Calculated properties

intermetallic Sc2MgPt3 (P4/mmm) by r2SCAN => G 39.1 GPa, Young's modulus 107 GPa, Poisson's ratio ν 0.37, density 11.4 g/cm³, bulk modulus of elasticity 140 GPa, universal elastic anisotropy (A_U) 1.8
lithium copper aluminum telluride LiCuAl2Te4 (I-4) by r2SCAN+rVV10 => G 20 GPa, Young's modulus 52 GPa
KSrB5O9 (P21/c) by r2SCAN => G 25.7 GPa, Young's modulus 65.5 GPa, Poisson's ratio ν 0.27, density 2.85 g/cm³, bulk modulus of elasticity 44.7 GPa, universal elastic anisotropy (A_U) 1.3
W6GeSi (Pmma) by r2SCAN => G 168 GPa, Young's modulus 419 GPa
rubidium platinum sulfide RbPt2S3 (R-3m) by r2SCAN => G 17.1 GPa, Young's modulus 44.2 GPa, Poisson's ratio ν 0.30, density 6.47 g/cm³, bulk modulus of elasticity 31.5 GPa, universal elastic anisotropy (A_U) 3.0
intermetallic Mg6Ag5Al (Immm) by r2SCAN => G 29.6 GPa, Young's modulus 77.6 GPa, Poisson's ratio ν 0.31, density 5.43 g/cm³, bulk modulus of elasticity 68.2 GPa, universal elastic anisotropy (A_U) 5.1
intermetallic CaTiPt2Ga2 (P-3m1) by r2SCAN => G 38.2 GPa, Young's modulus 102 GPa, Poisson's ratio ν 0.33, density 9.24 g/cm³, bulk modulus of elasticity 87.3 GPa, universal elastic anisotropy (A_U) 1.2
Sr2AgSi2 (C2/m) by r2SCAN => G 27.6 GPa, Young's modulus 68.7 GPa, Poisson's ratio ν 0.25, density 4.32 g/cm³, bulk modulus of elasticity 42.2 GPa, universal elastic anisotropy (A_U) 1.0
calcium germanide CaGe3 (I4/mmm) by r2SCAN => G 35 GPa, Young's modulus 86 GPa
intermetallic Sc2Ti3Ga4 (P21/c) by r2SCAN => G 60.1 GPa, Young's modulus 151 GPa, Poisson's ratio ν 0.26, density 5.28 g/cm³, bulk modulus of elasticity 104 GPa, universal elastic anisotropy (A_U) 0.25
lanthanum yttrium phosphide La3YP4 (Cmmm) by r2SCAN+rVV10 => G 51.5 GPa, Young's modulus 127 GPa, Poisson's ratio ν 0.24, density 4.94 g/cm³, bulk modulus of elasticity 80.5 GPa, universal elastic anisotropy (A_U) 0.57
vanadium tungsten telluride VWTe4 (Cm) by r2SCAN+rVV10 => G 24.5 GPa, Young's modulus 62.3 GPa, Poisson's ratio ν 0.27, density 8.25 g/cm³, bulk modulus of elasticity 39.6 GPa, universal elastic anisotropy (A_U) 5.6
intermetallic RhPdSn (P63/mmc) by r2SCAN => G 33.5 GPa, Young's modulus 94.6 GPa, Poisson's ratio ν 0.41, density 11.2 g/cm³, bulk modulus of elasticity 174 GPa, universal elastic anisotropy (A_U) 2.1
Ho2OsGe2 (C2/m) by r2SCAN => G 63.0 GPa, Young's modulus 159 GPa, Poisson's ratio ν 0.27, density 10.9 g/cm³, bulk modulus of elasticity 113 GPa, universal elastic anisotropy (A_U) 0.17
barium hafnium molybdenum oxide Ba3Hf2MoO9 (C2/m) by r2SCAN+U => G 100 GPa, Young's modulus 251 GPa, Poisson's ratio ν 0.26, density 7.82 g/cm³, bulk modulus of elasticity 171 GPa, universal elastic anisotropy (A_U) 0.21
Ca8As5S (I-4) by r2SCAN+rVV10 => G 28.5 GPa, Young's modulus 72.0 GPa, Poisson's ratio ν 0.26, density 3.50 g/cm³, bulk modulus of elasticity 50.4 GPa, universal elastic anisotropy (A_U) 0.43
iron tungsten oxide Fe2WO6 (P42/mnm) by r2SCAN+U => G 101 GPa, Young's modulus 262 GPa
V2MoO5 (C2/c) by r2SCAN+U => G 83 GPa, Young's modulus 220 GPa
Cu(PF6)F (Imma) by r2SCAN => G 12.4 GPa, Young's modulus 30.9 GPa, Poisson's ratio ν 0.25, density 3.24 g/cm³, bulk modulus of elasticity 11.2 GPa, universal elastic anisotropy (A_U) 5.6
titanium vanadium gallium carbide TiVGaC (P-3m1) by r2SCAN => G 129 GPa, Young's modulus 309 GPa, Poisson's ratio ν 0.20, density 5.92 g/cm³, bulk modulus of elasticity 169 GPa, universal elastic anisotropy (A_U) 0.01
simple cubic Sb by r2SCAN+rVV10 => G 30.3 GPa, Young's modulus 78.4 GPa, Poisson's ratio ν 0.29, density 6.97 g/cm³, bulk modulus of elasticity 63.3 GPa, universal elastic anisotropy (A_U) 2.8 [measured: Sb (R-3m): shear modulus 19.61 GPa (polycrystal, 298 K), Young's modulus 77.47 GPa, density 6.691 g/cm³ (at STP); Sb (rhombohedral, R-3m): bulk modulus 38.2 GPa; Sb (α-As type, R-3m): Poisson's ratio 0.25]
GaRh2Se4 (Fd-3m) by r2SCAN => G 27.2 GPa, Young's modulus 73.3 GPa, Poisson's ratio ν 0.35, density 6.60 g/cm³, bulk modulus of elasticity 79.0 GPa, universal elastic anisotropy (A_U) 0.56
C54 RuAl2 by r2SCAN => G 115 GPa, Young's modulus 286 GPa
Pb4MgSeS4 (P3m1) by r2SCAN+rVV10 => G 21 GPa, Young's modulus 55 GPa
Sn5TeS4 (C2/m) by r2SCAN+rVV10 => G 28.4 GPa, Young's modulus 71.7 GPa, Poisson's ratio ν 0.26, density 5.50 g/cm³, bulk modulus of elasticity 49.3 GPa, universal elastic anisotropy (A_U) 1.9
La3Mg2Ga9 (Immm) by r2SCAN => G 44 GPa, Young's modulus 108 GPa
intermetallic Ti4V3Mo4 (C2/m) by r2SCAN => G 58.5 GPa, Young's modulus 156 GPa, Poisson's ratio ν 0.34, density 7.15 g/cm³, bulk modulus of elasticity 158 GPa, universal elastic anisotropy (A_U) 0.53
C16H22N10O10 (P-1) by r2SCAN+rVV10 => G 6.6 GPa, Young's modulus 17.1 GPa, Poisson's ratio ν 0.30, density 1.67 g/cm³, bulk modulus of elasticity 12.9 GPa, universal elastic anisotropy (A_U) 4.4
sodium manganese sulfide NaMn5S8 (P1) by r2SCAN => G 21.4 GPa, Young's modulus 53.9 GPa, Poisson's ratio ν 0.26, density 3.41 g/cm³, bulk modulus of elasticity 33.9 GPa, universal elastic anisotropy (A_U) 1.3
indium aluminum fluoride InAl2F9 (P-3c1) by r2SCAN => G 46 GPa, Young's modulus 99 GPa
NiV2O6 (P-1) by r2SCAN+U => G 61.1 GPa, Young's modulus 154 GPa, Poisson's ratio ν 0.26, density 4.36 g/cm³, bulk modulus of elasticity 106 GPa, universal elastic anisotropy (A_U) 0.39
intermetallic TiMnAl (Amm2) by r2SCAN => G 84.5 GPa, Young's modulus 196 GPa, Poisson's ratio ν 0.16, density 4.73 g/cm³, bulk modulus of elasticity 96.7 GPa, universal elastic anisotropy (A_U) 0.11